First-principles data

Calculations on monoclinic NaSbS2 in C2/c with r²SCAN yield a unit cell volume (16 atoms) of 389.8 Å³. With GGA-PBEsol, we obtain for MgSc₂N in P6₃/mmc, No. 194 a unit cell volume of 139.3 Å³, a number of formula units Z of 2 and a volume per atom of 17.41 Å³. With GGA-PBEsol, we obtain for Zn₂GaPN₄ in I4̄, No. 82 a cell volume (16 atoms) of 168.8 Å³. Calculations on Al₂InB₃Sb₃As₃ in Cm, No. 8 with PET-OMat-S (machine-learned potential) yield a conventional cell volume of 528.9 Å³ and a number of formula units Z of 2. Calculations on Pt6Ga8Ge in R-3 with GGA-PBEsol yield a volume of the conventional unit cell (hexagonal axes) of 737.7 Å³ and a number of formula units Z of 3. Calculations on AlGeP in P3m1 with r²SCAN yield a volume of the conventional unit cell (6 atoms) of 128.0 Å³ and a volume per atom of 21.33 Å³. Calculations on Al4B2As3Sb3 in P3m1 with GGA-PBEsol yield a cell volume V of 272.8 Å³, a number of formula units Z of 1 and a volume per atom of 22.73 Å³. With GFN1-xTB (tight binding), we obtain for CSi11 in Cm a unit cell volume (Z = 2) of 478.4 Å³ and a volume per atom of 19.93 Å³. Calculations on La₃(B₃O₆)(BH₄)₂(BO₃)(OH) in Pm, No. 6 with HSE yield a cell volume V of 369.3 Å³ and a number of formula units Z of 1. With GGA-PBEsol, we obtain for SrCaNi₂Ag₂Si₄ in C222, No. 21 a cell volume of 344.5 Å³ and a number of atoms in the cell of 20. Calculations on HfAl₁₂ in Fm3̄m, No. 225 with GGA-PBEsol yield a conventional cell volume (Z = 4) of 1264 Å³ and a volume per atom of 24.30 Å³. Calculations on LaPd2Al8 in C2/m with r²SCAN yield a unit cell volume (Z = 2) of 393.4 Å³. With revPBE, we obtain for covellite CuS a cell volume of 212.8 Å³, a number of formula units Z of 6 and a volume per atom of 17.73 Å³. Calculations on Ca₄YIr in I4/m, No. 87 with r²SCAN yield a volume of the unit cell of 429.8 Å³ and a number of atoms in the cell of 12. With LDA, we obtain for CsCuC₂ in P4/mmm, No. 123 a unit cell volume (4 atoms) of 102.7 Å³ and a volume per atom of 25.68 Å³. With r²SCAN, we obtain for TaRuIrCo in Pmmm, No. 47 a conventional cell volume of 55.22 Å³ and a number of formula units Z of 1. Calculations on YScInN₃ in P3m1, No. 156 with optB88-vdW yield a unit cell volume (6 atoms) of 77.99 Å³. With HSE, we obtain for AgAlSTe in Cc a cell volume V (Z = 4) of 411.0 Å³. Calculations on Fe₆CoNi in P4/mmm, No. 123 with GGA-PBE yield a cell volume V (8 atoms) of 92.61 Å³. With r2SCAN+D4, we obtain for GeC₂Br₂ in P3̄m1, No. 164 a volume of the unit cell (15 atoms) of 341.8 Å³ and a volume per atom of 22.79 Å³. Calculations on Cu₂ZnIn₂Se₅ in Cm, No. 8 with r²SCAN yield a volume of the conventional unit cell of 484.4 Å³ and a number of formula units Z of 2. With r²SCAN, we obtain for LiAlSiS₄ in Pc, No. 7 a cell volume V of 297.2 Å³ and a number of formula units Z of 2. Calculations on TlFeBr4 in Pnna with GGA-PBEsol (remark: not the ground state) yield a cell volume V of 779.3 Å³ and a number of atoms in the cell of 24. Calculations on TaCu in Pm3̄m, No. 221 with PET-OMat-S (machine-learned potential) yield a unit cell volume of 30.21 Å³ and a number of formula units Z of 1.